Computed values

At the DFT (PBE) level, cubic BaCl2 (Fm-3m) (remark: doubtful: it includes the strain energy of another functional's geometry) shows an energy relative to the Pnma structure of -27.05 meV/atom.